HgSn7 (P6/mmm, no. 191); isotropic Eliashberg theory in PBEsol; superconducting Tc within the isotropic approximation to Eliashberg theory 3.5 K
L12 LaPd3 (Pm-3m, no. 221); isotropic Eliashberg theory in PBEsol; superconducting Tc within the isotropic approximation to Eliashberg theory 0.0 K
aurostibite (gold diantimonide); isotropic Eliashberg theory in PBEsol; superconducting Tc within the isotropic approximation to Eliashberg theory 0.2 K; vs observed: superconducting temperature = 0.58 K
zirconium carbosulfide MAX phase; isotropic Eliashberg theory in PBEsol; superconducting Tc within the isotropic approximation to Eliashberg theory 0.0 K
SrRh3B2 (P6/mmm); isotropic Eliashberg theory in r²SCAN; superconducting Tc within the isotropic approximation to Eliashberg theory 0.0 K
La2Cu2In (P4/mbm); isotropic Eliashberg theory in PBEsol; superconducting Tc within the isotropic approximation to Eliashberg theory 1.4 K
YNb4TcRu4 (R-3m, no. 166); isotropic Eliashberg theory in PBEsol; superconducting Tc within the isotropic approximation to Eliashberg theory 13.2 K
CsCl-type ScPd; isotropic Eliashberg theory in PBEsol; superconducting Tc within the isotropic approximation to Eliashberg theory 0.1 K